Calculated properties

Pt5AlP (P4/mmm); r2SCAN; net moment per formula unit: 0.00 μB
VFeB (P-62m); MS2 (remark: doubtful; other calculations of this phase find no net moment); net moment: 0.64 μB/formula unit
ScTi3Pt3AuGe4 (Pmm2); PBEsol; total spin moment: 0.00 μB/formula unit
Nb12Ga3Ge (Pmmm); r2SCAN; total magnetic moment: 0.00 μB per formula unit
PtBr2F (Immm); optB86b-vdW; total magnetic moment: 0.00 μB per formula unit
Fe5Ni7 (C2/m); WC; net magnetic moment: 17.58 μB/formula unit
V4S5Te3 (P3m1); r2SCAN+SOC (remark: another spin order may be lower); total spin moment: 4.62 μB per formula unit
Li2ScOsO6 (P21/c); r2SCAN; total magnetic moment: 0.97 μB per formula unit
DyZr3Ir2 (Pmc21); r2SCAN (remark: 4f moments left out); total spin moment: 0.00 μB/formula unit
Ta5Mo2Re (P4/mmm); r2SCAN; net magnetic moment: 0.00 μB per formula unit
CoPdAgIn (Pmmm); HISS (remark: another spin order may be lower); total magnetic moment per formula unit: 1.92 μB
LuAg3Sc2S6 (P31m); r2SCAN; magnetic moment per formula unit: 0.00 μB